## Zr6BI12 (R-3, No. 148)
LDA results
remark: doubtful: the average over energy may be far from the value at the Fermi level itself, and can even change the other way
mean density of states in a window of roughly ±0.4 eV centred on E_F: 0.188 states/eV per atom

## rhodium copper germanide Rh4CuGe2 (R-3m, No. 166)
r²SCAN results
remark: metallic, and in good metals electrons carry most of the heat
B/G: 2.64
compressional wave velocity: 5.50 km s⁻¹
transverse sound velocity: 2.76 km s⁻¹
mean sound speed: 3.10 km s⁻¹
Debye temperature θ_D: 381 K
minimum lattice thermal conductivity: 1.0 W/(m·K)

## Sc-Cu-Zn compound ScCuZn2 (Fm-3m, No. 225)
r²SCAN results
free-carrier plasma energy without interband screening: 4.86 eV
lowest plasmon frequency: 13.67 eV
Q_LSP (−ε′/ε″) at 633 nm: 0.37
opaque-surface solar absorptance α_sol: 45 %
VLT (10 nm film): 40 %
average interband contribution to Im(ε) in the 800–2500 nm range: 21

## CuAu-ordered In0.5Al0.5As (P-4m2, No. 115), Al_i center
r²SCAN+rVV10 with HSE06 band edges results
remark: further charges may be stable
E_ZPL (electron capture, initial charge +3): 0.84 eV
E_rel (e⁻ capture at q = +3): 0.06 eV
luminescence peak if a centre of charge +3 captures an electron radiatively: 0.78 eV
PL FWHM (300 K, electron capture, initial charge +3): 0.14 eV

## Ni-Sn-Bi compound Ni3SnBi2 (P6_3/mmc, No. 194)
r²SCAN results
crystal density: 9.65 g/cc
formation energy with respect to competing phases: 79 meV atom⁻¹
crystal binding energy relative to isolated atoms: 3.64 eV per atom
N(E_F): 0.45 per eV per atom

## barium indium niobium oxide Ba2InNbO6 (Fm-3m, No. 225)
HSE results
V/N: 14.2 Å³ per atom

## niobium iron phosphide Nb6FeP2 (P-62m, No. 189)
r²SCAN with spin–orbit coupling results
MAE per unit volume: 0.12 MJ/m³
magnetic anisotropy ΔE: 0.11 meV per magnetic atom

## CaYCuTe3 (P21/m)
r²SCAN+rVV10 results
b-axis hole effective mass: 0.23 m_0
hole eff. mass (22° from [101]): 2.3 m_0
hole eff. mass (13° from [10−1]): 7.3 m_0

## sapphire (Al2O3), Be_Al center
the study of a defect (r²SCAN, along one configuration coordinate) results
defect luminescence FWHM at room temperature: 0.83 eV
HR factor of the defect: 17.8

## ordered Sn0.5Ge0.5Te (R3m, No. 160), In_Sn center, in the growth limit that most favours this defect
r²SCAN+rVV10 with HSE06 band edges results
formation energy at the VBM for charge state 0: 0.41 eV
formation energy at the VBM for charge state -1: 0.41 eV

## magnesium zinc sulfide MgZn2S3 (Imm2, No. 44), H_i center
r²SCAN with HSE06 band edges results
(−/+) transition level above the valence band: 2.12 eV
(−/+) transition level below the conduction band: 1.58 eV

## Ag2InGaTe4 (I-4), at 8 GPa
HSE results
remark: without LO-TO splitting
ω_max(Γ): 241 cm^-1

## manganese titanium oxide MnTiO3 (R3c, No. 161), (11-26) surface plane
r²SCAN+U results
surface energy σ: 1.35 J/m^2

## titanium tin oxide TiSn3O8 (Immm, No. 71), Nb_Ti center
r²SCAN with HSE06 band edges results
remark: further charges may be stable
emission FWHM at room temperature for hole capture in charge state 0: 0.61 eV

## thallium lutetium telluride TlLuTe2 (R-3m, No. 166)
HSE06 with spin–orbit coupling results
Seebeck coefficient at zero doping and 600 K with 1/τ(E) ∝ DOS(E): 638 μV K⁻¹
Seebeck coefficient at zero doping and 900 K with 1/τ(E) ∝ DOS(E): 420 μV K⁻¹

## GaTlOSe (Pca2_1, No. 29)
r²SCAN+rVV10 results
distance between the nearest gallium and oxygen atoms: 1.89 Å
distance between the nearest gallium and selenium atoms: 2.30 Å
distance between the nearest thallium and selenium atoms: 2.98 Å

## K3Cl2Br (P-3m1)
GW (G0W0 from PBE) results
theoretical band gap: 7.40 eV

## yttrium zinc oxide Y2ZnO4 (C2/m, No. 12)
r²SCAN results
frequency of the most intense Raman mode: 89 cm^-1
% of total integrated Raman intensity in the dominant peak: 17
absolute Raman scattering efficiency of the strongest line: 60 ×10⁻⁹ per cm per sr
summed Raman efficiency ΣS_i (all peaks): 350 ×10⁻⁹ per cm per sr
⟨ε_∞⟩: 3.78

## α′-V2NaO5
r²SCAN results
crystal density: 3.51 g/cc
formation energy with respect to competing phases: -17 meV atom⁻¹
crystal binding energy relative to isolated atoms: 5.65 eV per atom
measured: V2NaO5 (α', Pmn21): density = 3.47 g/cm³ (X-ray density from lattice constants)

## scandium indium sulfide ScInS2 (R-3m, No. 166), (11-20) surface plane, d_slab = 7.4 Å
HSE results
average nearest-neighbor distance: 2.605 Å
geometric slab thickness excluding atomic radii: 5.791 Å
minimum atomic pair distance r_min: 2.427 Å

## Cu2ZnSnSe3S (P1), (1-10) surface, ending in ZnSe over CuSe, from the bulk band edges
r²SCAN results
surface EA: 5.31 eV

## Ag9Cu (C2/m), +2% uniaxial strain along [001], other dimensions held
optB88-vdW results
theoretical band gap: 0.00 eV

## Ba7ZrB6O18 (R-3, No. 148), Va_B center, in the growth limit that most favours this defect
r²SCAN with HSE06 band edges results
formation energy at the VBM for charge state +2: 0.81 eV
formation energy at the VBM for charge state +1: 1.41 eV
formation energy at the VBM for charge state 0: 2.79 eV
formation energy at the VBM for charge state -1: 4.89 eV
formation energy at the VBM for charge state -2: 7.97 eV
formation energy at the VBM for charge state -3: 10.68 eV

## Sn3O4 (P21/c)
r²SCAN+rVV10 results
E_exf: 25.7 meV Å⁻²

## La6GeAs3P2 (C2/m, No. 12)
r²SCAN+rVV10 results
maximum ρλ over the transport axes: 49.6 ×10⁻¹⁶ Ω m²

## C10H6Br2Cl4CuN2 (C2/c, No. 15)
r²SCAN+rVV10 results
number of 3d electrons per copper atom in filled states: 9.3
occupied Cu 3d band centre relative to the VBM: -2.10 eV
number of 2p electrons per carbon atom in filled states: 2.7
occupied C 2p band centre relative to the VBM: -5.40 eV
number of 2p electrons per nitrogen atom in filled states: 3.5
occupied N 2p band centre relative to the VBM: -5.30 eV

## ytterbium zirconium arsenide YbZrAs2 (R-3m, No. 166)
r²SCAN results
V_zz at the Zr nucleus: -1.86 ×10²¹ V/m²
asymmetry parameter of the electric field gradient at Zr: 0.00
Zr quadrupolar coupling magnitude: 7.91 MHz
highest nuclear quadrupole resonance frequency of zirconium: 2.37 MHz
V_zz at the As nucleus: -0.69 ×10²¹ V/m²
asymmetry parameter of the electric field gradient at As: 0.00

## Pt-Ga compound Pt3Ga2 (R-3, No. 148)
r²SCAN results
300 K resistivity of 8-nm-wide square nanowires calculated with the r²SCAN functional: 48.6 uOhm cm

## Cs2TeO2F4 (I4/mmm), at 3 GPa
r²SCAN results
remark: doubtful: two programs disagree under PBEsol
V/N: 19.1 Å³ per atom

## CaPtPb (Pnma)
r²SCAN results
N(E_F): 0.48 per eV per atom

## GdOs2Al2B (P4/mmm), 155Gd Mössbauer spectrum
r²SCAN results
Gd Mössbauer isomer shift with respect to a source in SmPd3: 0.58 mm/s
Mössbauer quadrupole coupling of gadolinium: -5.46 mm/s
V_zz at the Gd nucleus: -12.4 ×10²¹ V/m²
asymmetry parameter of the electric field gradient at Gd: 0.00

## C3H12NNaO8P2 (P-1, No. 2)
r²SCAN+rVV10 shifted to the HSE06 gap results
principal refractive index at 589 nm (axis inclined 36° to c): 1.58
index of refraction at 589 nm along a principal axis tilted 45° from b: 1.58
n (λ = 589 nm, E at 32° to a): 1.59